Simulation summary

formula  space group  case  theory  remark  result
rhombohedral Mn4 S8 Ti1  R-3m  -  DFT-r2SCAN  -  net spin moment 0.46 μB/atom
monoclinic Co2 Ni7 Pt2  C2/m  -  DFT-r2SCAN  -  density of states at the Fermi level 1.06 per eV per atom
tetragonal Ba1 Ca1 Mn1 O4  I4mm  -  MACE-MPA-0 (machine-learned potential)  -  volume per atom 14.1 A^3/atom
orthorhombic Br1 O2 U1  Cmcm  -  r2SCAN+rVV10 and HSE06  -  strongest IR peak position 452 cm-1; intensity of the strongest infrared line 3029 km/mol; summed IR intensity ΣI_IR 5856 km/mol; maximum polar-mode LO frequency ω_LO 805 cm-1
cubic Ta15 W1  Pm-3m  vanadium incorporated on the tantalum sublattice (site 1 of 4), 1 in 30  DFT-PBEsol  -  N(E) within ~0.4 eV of E_F 1.238 states/eV per atom
orthorhombic Cu1 Si4 Ti2  Cmcm  -  DFT-r2SCAN  -  minimum Cu–Si interatomic distance 2.38 Å; first-neighbor distance r(Si–Si) 2.39 Å; minimum Ti–Si interatomic distance 2.58 Å
bcc Li (110)/orthorhombic Si2N2O (110) junction  -  -  r2SCAN+rVV10  this method failed a lab check: work of separation  ideal work of separation (W_sep) 2.44 J/m2
hexagonal Mo1 Ni3 Pt3  P63/m  -  DFT-r2SCAN  -  ΔE_f -0.10 eV per atom
hexagonal As1 Cu1 Eu1  P63/mmc  -  DFT-r2SCAN  -  absorption cross section per unit volume of a small sphere in water from 400 to 700 nm 11 μm²/μm³; absorption cross section per unit volume of a small sphere in water from 700 to 1350 nm 3.4 μm²/μm³
Sr2PdZn4Si3  P-4m2  -  DFT-r2SCAN  -  palladium 4d occupation number per atom 9.6; centre of gravity of the occupied Pd 4d states with respect to the Fermi energy -3.06 eV; zinc 3d occupation number per atom 10; centre of gravity of the occupied Zn 3d states with respect to the Fermi energy -7.69 eV; silicon 3p occupation number per atom 4.0; centre of gravity of the occupied Si 3p states with respect to the Fermi energy -2.80 eV
rhombohedral In1 O8 Rh3 Sr2  R3m  -  DFT-HSE06  -  calculated E_g^dir 2.99 eV; calculated band gap including spin-orbit coupling 2.99 eV
4H-niobium diselenide  -  -  r2SCAN+DMFT at 600 K with a fixed double counting  -  magnetic-ion character at the poorer band edge in DMFT, set to 0 if gapless or if a wide band determines the gap 0.00 %
SrMg4Ga  Cmcm  -  DFT-r2SCAN  -  interband ε_2 at 3 eV 7.8; interband ε_2 at 5 eV 2.1
tetragonal Al2 Au1 Ba1 Pd1  P4/nmm  -  DFT-r2SCAN  -  maximum ρλ over the transport axes 34.9 ×10⁻¹⁶ Ω m²
trigonal F6 Mg1 Mn1  P312  -  SCAN  -  volume per atom 11.0 A^3/atom
monoclinic Lu1 O2  C2/m  -  DFT-PBEsol  -  theoretical density 9.531 g/cm3; mean nearest-neighbour distance 1.957 Å; a-axis length 6.761 Å; unit-cell parameter b 3.571 Å; lattice parameter c 6.003 Å; angle between the a and c axes of the conventional cell 95.66 °
AgMg2GaS4  I-42m  neutral Mg vacancy, Mg-rich  DFT-r2SCAN  -  defect formation energy 5.88 eV
Cu12ZnGe3  P4/mmm  -  DFT-r2SCAN  -  ε′(633 nm) -16; Im(ε) at 633 nm 6.4
tetragonal ordered LaIn0.2Al0.8  P4/mmm  -  DFT-r2SCAN  -  width of the hyperbolic region 0.00 eV; average interband ε₂ between 800 and 2500 nm 39
PtTe2 contact to monolayer WSSe (Se side down)  -  -  r2SCAN+rVV10 with HSE06 band edges  this method failed a lab check: a barrier's change between two contacts, against spectra  electron barrier height 1.05 eV; hole barrier height 0.883 eV
hexagonal S4 Ta1 W1  P-6m2  -  BEEF-vdW  -  volume per atom 20.2 A^3/atom
rhombohedral Cr1 H6 O6 Rb3  R-3c  -  r2SCAN+U  -  hydrogen 1s occupation number per atom 0.3; normalized first moment of the occupied H 1s projected density of states about the VBM -5.80 eV
trigonal Br6 K1 Pu1 V1  P-31c  -  r2SCAN+U  -  width of the fully spin-polarized energy window below the VBM 1.66 eV; opposite-spin conduction band edge above the CBM 1.70 eV
tetragonal Be1 Ga2 N4 Sn1  I-42m  temperature: 300  Boltzmann equation in r2SCAN+rVV10  -  average κ_lat (r2SCAN+vdW, 300 K) 53.0 W/(m·K); 300 K lattice thermal conductivity (LTC) in the lowest-κ direction from r2SCAN Boltzmann transport calculations 45.67 W/(m·K); max-to-min anisotropy ratio of the phonon thermal conductivity at 300 K from r²SCAN BTE calculations 1.24; average phonon broadening relative to mode frequency at 300 K from the BTE with the r2SCAN functional 0.35 %; ratio of coherence conductivity κ_c to total lattice thermal conductivity κ_L at 300 K (BTE with the r2SCAN functional) 0.28 %
NiAs-type RhTe (10-11)/orthorhombic La3TaO7 (110) junction  -  -  r2SCAN+rVV10  -  d_min (film–substrate) 1.94 Å
monoclinic Fe1 Hf1 Zr1  C2/m  -  DFT-r2SCAN  -  maximum spin moment within an atomic sphere 1.60 μ_B
WAs2O8  C2/m  -  r2SCAN+rVV10 shifted to the HSE06 gap  -  refractive index at 4° from [001] at a wavelength of 589 nm 1.90; refractive index for 589 nm light polarised parallel to the b-axis 1.96; refractive index at 589 nm nearly parallel to a* 2.04
tetragonal B1 Cu1 Hg2 S4  I-4  boron-site vacancy (V_B)  r2SCAN with HSE06 band edges  -  no. of unpaired e⁻ (charge +3) 0.00; no. of unpaired e⁻ (charge +1) 0.00; no. of unpaired e⁻ (charge 0) 1; no. of unpaired e⁻ (charge -1) 0.00; no. of unpaired e⁻ (charge -3) 0.00
monoclinic ordered In0.5Ga0.25Al0.25P  Cm  -1.2% biaxial strain in the (100) plane  DFT-PBEsol  doubtful  ⟨ε_∞⟩ 10.18; orientationally averaged refractive index in the long-wavelength limit 3.190
tetragonal Ag3 Cu1 Zn4  P4/mmm  -  DFT-r2SCAN  -  450 nm reflectance 56 %; 550 nm reflectance 64 %; 633 nm reflectance 79 %; 650 nm reflectance 84 %
Sr3NiGa10  Pmmm  -  DFT-r2SCAN  -  interband ε_2 at 0.5 eV 55; interband ε_2 at 0.75 eV 35; interband ε_2 at 1 eV 27; interband ε_2 at 1.25 eV 22; interband ε_2 at 1.5 eV 20; interband ε_2 at 2 eV 20
tetragonal Au3 Ga4 La2 Sc1  P-4m2  -  DFT-r2SCAN  -  La 5d PDOS at E_F (states/eV/La atom) 0.65; La 4f PDOS at E_F (states/eV/La atom) 0.10; Sc 3d PDOS at E_F (states/eV/Sc atom) 0.90; Au 5d PDOS at E_F (states/eV/Au atom) 0.11; Ga 4s PDOS at E_F (states/eV/Ga atom) 0.030; Ga 4p PDOS at E_F (states/eV/Ga atom) 0.51